Calculated properties

We ran DFT (r2SCAN) on Sr2Rh4PtB4 in Fmmm and found that its unit cell volume is 633.2 Å³ and its number of atoms in the cell is 44.

We ran r²SCAN+rVV10 on SrPb2O2BrCl in P-1 and found that its unit-cell volume is 345.8 Å³ and its number of atoms in the cell is 14.

We ran PET-MAD-S 1.6 (machine-learned potential) on PbInAlF6 in P312 and found that its unit cell volume is 159.8 Å³ and its number of formula units Z is 1.

When MgMo2O7 in P42/m is calculated with DFT (PBE), the volume of the conventional unit cell (Z = 2) is 727.0 Å³.

When NdPd3H4 in C2 is calculated with r²SCAN+rVV10, the cell volume V is 689.9 Å³, the number of formula units Z is 8 and the volume per atom is 10.78 Å³.

We ran DFT-LDA on C49 HfSi2 in Cmcm and found that its conventional cell volume (Z = 4) is 187.7 Å³.

We ran revTPSS on InP in P63/mmc and found that its cell volume V (4 atoms) is 83.61 Å³.

When LaFeIrAsP in C222 is calculated with hybrid DFT (HSE06), the cell volume (Z = 4) is 349.4 Å³ and the volume per atom is 17.47 Å³.

We ran hybrid DFT (HSE06) on Bi2O3 in Cmcm and found that its cell volume is 743.2 Å³, its number of formula units Z is 8 and its volume per atom is 18.58 Å³.

When Pd8Pt7WF48 in R-3 is calculated with r²SCAN0, the conventional cell volume (hexagonal axes, 192 atoms) is 2532 Å³.

When Al5GaN6 in P4/mmm is calculated with DFT (r2SCAN), the volume of the unit cell is 101.1 Å³ and the number of atoms in the cell is 12.

We ran DFT (r2SCAN) on BaMgAgGa in R3m and found that its unit cell volume (hexagonal axes) is 340.8 Å³, its number of atoms in the cell is 12 and its volume per atom is 28.40 Å³.

We ran DFT-LDA on Bi4NO4Cl in C2/m and found that its unit cell volume (Z = 2) is 345.8 Å³.

We ran TM on Ti5Fe in P4/mmm and found that its unit cell volume is 93.71 Å³ and its number of formula units Z is 1.

When Mo3BeC4 in R-3m is calculated with DFT (r2SCAN), the volume of the conventional unit cell (hexagonal axes, 48 atoms) is 461.3 Å³.

When CrMoO6 in P4/mbm is calculated with DFT (PBEsol), the cell volume is 192.7 Å³ and the number of atoms in the cell is 16.

When CdAlBiTe in Cm is calculated with PET-MAD-S 1.6+D3(BJ) (machine-learned potential), the volume of the conventional unit cell (Z = 2) is 264.5 Å³ and the volume per atom is 33.06 Å³.

We ran Stillinger-Weber (force field) on Cd4SeS3 in Amm2 and found that its conventional cell volume is 446.7 Å³, its number of formula units Z is 2 and its volume per atom is 27.92 Å³.

When ZnCN2 in P63/mmc is calculated with DFT (r2SCAN), the unit cell volume (8 atoms) is 85.04 Å³ and the volume per atom is 10.63 Å³.

We ran hybrid DFT (HSE06) on MgBeZn2O4 in I-42m and found that its volume of the unit cell is 166.0 Å³ and its number of atoms in the cell is 16.

When CaZrN2 in R-3m is calculated with SevenNet-0 (machine-learned potential), the unit-cell volume (hexagonal axes, Z = 3) is 162.5 Å³ and the volume per atom is 13.54 Å³.

When Nb4SbSe8 in F-43m is calculated with r²SCAN+D3(BJ), the cell volume (52 atoms) is 1200 Å³.

When Na2BaSiSe4 in I-42m is calculated with DFT (PBEsol), the unit cell volume is 437.5 Å³ and the number of atoms in the cell is 16.

When Mn2AlO6 in Pbcn is calculated with DFT (r2SCAN), the volume of the unit cell is 321.8 Å³, the number of atoms in the cell is 36 and the volume per atom is 8.940 Å³.